Computed values

compound; space group; system; method; remark; result; measured
GdZn3As3; P6_3/mmc; -; r2SCAN meta-GGA; -; "mh (∥ ab) 0.36 m_e; hole effective mass along c 0.87 m_e"; -
YCu2; Imma; -; r2SCAN meta-GGA; -; "largest phonon frequency in the Brillouin zone 211 cm⁻¹; mean vibrational frequency 132 cm⁻¹; TD derived from the average phonon frequency 253 K; width of the largest phonon bandgap 0 cm⁻¹; zero-point energy (ZPE) 24.5 meV atom⁻¹; constant-volume specific heat (Cv, 298 K) 0.334 kJ/(kg K)"; Debye temperature 236 K (polycrystal, calorimetric, heat capacity fit)
Tl2PdICl3; Amm2; -; r²SCAN+rVV10; -; heat of formation -0.89 eV per atom; -
LaCeAl2O6; R32; -; HSE06 hybrid DFT; -; largest absolute integrated magnetization in any Ce atomic sphere 0.95 μB; -
K-phase YSiO2N; C2/c; C-on-O substitution, site 8f at 0.16 0.48 0.7, in the growth that favours it most; r²SCAN with HSE06 band edges; By its imaginary polar vibration the perfect crystal would distort at 0 K, and these numbers are for the undistorted form; "formation energy at the VBM for charge state +4 -4.30 eV; formation energy at the VBM for charge state +3 -2.90 eV; formation energy at the VBM for charge state +2 -1.31 eV; formation energy at the VBM for charge state +1 0.97 eV; formation energy at the VBM for charge state -1 6.89 eV; formation energy at the VBM for charge state -2 9.90 eV"; -
C4H16Ga2MnN4S4; C2/c; -; r²SCAN+rVV10; -; "principal component of the electric field gradient at the manganese site 6.39 ×10²¹ V/m²; electric field gradient asymmetry η at the manganese nucleus 0.60; modulus of the manganese nuclear quadrupole coupling e²Qq/h 51.0 MHz; highest ν_NQR(Mn) 14.4 MHz; principal component of the electric field gradient at the gallium site -2.32 ×10²¹ V/m²; electric field gradient asymmetry η at the gallium nucleus 0.94"; -
V2AlB6; P6/mmm; -; r2SCAN meta-GGA; -; "area-averaged γ of the equilibrium crystal shape (ECS) 2.05 J m-2; flatness of the Wulff construction 1.722; particle elongation (Gibbs–Wulff construction) 1; sphericity of the Wulff shape 0.89; 5 nm particle formation energy -0.369 eV per atom"; -
Cu(AsF6)F; Imma; -; r²SCAN and HSE06; -; "frequency ω of the strongest infrared-active mode 607 cm⁻¹; highest infrared intensity among the vibrational modes 565 km/mol; infrared intensity sum 1993 km/mol; frequency of the highest polar LO mode 792 cm⁻¹"; -
Ca2LaCu6; P6/mmm; -; r2SCAN meta-GGA; -; "mean atoms-in-molecules (AIM) basin volume for Ca 14.3 Å^3; mean atoms-in-molecules (AIM) basin volume for La 22.6 Å^3; mean atoms-in-molecules (AIM) basin volume for Cu 21.3 Å^3"; -
Sb2Te3/MoTe2 bilayer; -; -; r²SCAN+rVV10; -; "areal binding energy 16.4 meV Å⁻²; interlayer distance d 3.69 angstrom; potential step due to the interface dipole 0.0338 eV"; -
C2/m Ni3Sn4(100) grown on I-42d AgAlS2(110); -; -; r²SCAN+rVV10; -; "minimum distance across the interface d_min 2.12 angstrom; interface dipole potential step ΔV -0.849 eV"; -
La2PdAl7; P-4m2; -; r2SCAN meta-GGA; -; "real dielectric function ε1(633 nm) -8.6; ε2 at 633 nm 29"; -